DFT results

At the r2SCAN with HSE06 band edges level, a missing Zr atom in ordered Hf0.875Zr0.125O2 [#1] shows a free-to-bound emission linewidth at 300 K (electron capture in charge state -3) of 0.78 eV.
At the r2SCAN with HSE06 band edges level, Cr on Ga's site in Ga3Al2P3S3 [Pmm2] (site 2h at 0.5 0.17 0.49) shows a free-to-bound emission linewidth at 300 K (hole capture in charge state -1) of 0.30 eV.
According to r2SCAN with HSE06 band edges, a missing P atom in Be1 Cd1 P4 Si2 [#82] has a free-to-bound emission linewidth at 300 K (hole capture in charge state -1) of 0.22 eV.
According to DD-RSH-CAM, a missing O atom in Li3NbO4 (lithium orthoniobate) [#217] (24g site at (0.12, 0.12, 0.64)) (remark: further charges may be stable) has a free-to-bound emission linewidth at 300 K (hole capture in charge state +1) of 0.78 eV.
At the r2SCAN with HSE06 band edges level, an As substitutional on Si in larnite (dicalcium silicate) shows a free-to-bound emission linewidth at 300 K (hole capture in charge state -1) of 0.84 eV.
According to r2SCAN with HSE06 band edges, a Cl substitutional on O in F1 K5 O13 Si4 Y2 [#11] (Wyck. 2e, frac. coords [0.72, 0.25, 0.49]) has a free-to-bound emission linewidth at 300 K (hole capture in charge state -1) of 0.86 eV.
At the r2SCAN with HSE06 band edges level, Y on Sr's site in alpha-Sr3(PO4)2 [R-3m] (site 3a at 0 0 0) shows a free-to-bound emission linewidth at 300 K (hole capture in charge state -1) of 1.03 eV.
According to r2SCAN with HSE06 band edges, a N substitutional on O in Bi1 O6 V1 Zn2 [#2] (2i site at (0.44, 0.62, 0.19)) has a free-to-bound emission linewidth at 300 K (electron capture in charge state 0) of 0.60 eV.
At the r2SCAN with HSE06 band edges level, a Mg substitutional on Y in F7 Sn1 Y1 [#14] (remark: further charges may be stable) shows a free-to-bound emission linewidth at 300 K (electron capture in charge state 0) of 0.91 eV.
At the r2SCAN with HSE06 band edges level, a P substitutional on C in B4C (boron carbide) [#8] (position 2a, x/a = 0.2, y/b = 0, z/c = 0.99) shows a free-to-bound emission linewidth at 300 K (hole capture in charge state -1) of 0.58 eV.
At the r2SCAN with HSE06 band edges level, a F substitutional on O in Ca1 Mo1 O6 Sr2 [#14] (Wyck. 4e, frac. coords [0.36, 0.23, 0.05]) (remark: further charges may be stable) shows a free-to-bound emission linewidth at 300 K (hole capture in charge state 0) of 0.65 eV.
According to r2SCAN+rVV10 with HSE06 band edges, a vanadium substitutional on Ge in Ge1 La1 Se4 Tl1 [#61] has a free-to-bound emission linewidth at 300 K (electron capture in charge state +1) of 0.31 eV.
At the r2SCAN with HSE06 band edges level, a vanadium substitutional on Li in Be1 Li1 P1 [#129] shows a free-to-bound emission linewidth at 300 K (hole capture in charge state 0) of 0.34 eV.
At the r2SCAN with HSE06 band edges level, a Sb substitutional on Ge in trigonal potassium hexafluorogermanate shows a free-to-bound emission linewidth at 300 K (hole capture in charge state 0) of 0.90 eV.
According to r2SCAN with HSE06 band edges, a missing Al atom in Al10 O16 Zn1 [#160] (position 3a, x/a = 0, y/b = 0, z/c = 0.62) has a free-to-bound emission linewidth at 300 K (electron capture in charge state -2) of 0.85 eV.
At the r2SCAN with HSE06 band edges level, interstitial H in AgGaGeS4 [I-4] shows a free-to-bound emission linewidth at 300 K (hole capture in charge state -1) of 0.42 eV.
According to r2SCAN with HSE06 band edges, Bi on Pb's site in Pb5ZrTi4O15 [Cmm2] (site 4e at 0 0.2 -0.01) (remark: further charges may be stable) has a free-to-bound emission linewidth at 300 K (hole capture in charge state 0) of 0.55 eV.
According to r2SCAN with HSE06 band edges, a Li substitutional on Ca in Ca5 S6 Sr1 [#12] (4g site at (0, 0.33, 0)) has a free-to-bound emission linewidth at 300 K (electron capture in charge state 0) of 0.40 eV.
According to r2SCAN with HSE06 band edges, a Ho substitutional on Sn in ordered Sn0.5Ge0.5O2 [#109] (remark: further charges may be stable) has a free-to-bound emission linewidth at 300 K (electron capture in charge state 0) of 0.65 eV.
At the r2SCAN with HSE06 band edges level, F on O's site in LiGaSi2O6 [C2/c] (site 8f at 0.13 0.26 0.67) (remark: The perfect crystal gains by a distortion that a defect or a carrier set off in another calculation, so it is probably unstable at 0 K, and these numbers are for the undistorted form) shows a free-to-bound emission linewidth at 300 K (hole capture in charge state 0) of 0.91 eV.
At the r2SCAN with HSE06 band edges level, a Fe substitutional on Li in Li8 N2 Se1 [#109] (position 4a, x/a = 0, y/b = 0, z/c = 0.42) shows a free-to-bound emission linewidth at 300 K (hole capture in charge state 0) of 0.48 eV.
At the r2SCAN with HSE06 band edges level, a missing N atom in Al2 Mg1 N4 Si1 [#121] shows a free-to-bound emission linewidth at 300 K (electron capture in charge state +2) of 0.65 eV.
According to r2SCAN with HSE06 band edges, antisite La on the Al sublattice in Al2 La4 O9 [#14] (Wyck. 4e, frac. coords [0.15, 0.19, 0.62]) has a free-to-bound emission linewidth at 300 K (electron capture in charge state +1) of 0.74 eV.
At the r2SCAN with HSE06 band edges level, a missing Ca atom in Ca2NF (calcium nitride fluoride) [#227] shows a free-to-bound emission linewidth at 300 K (electron capture in charge state -1) of 0.48 eV.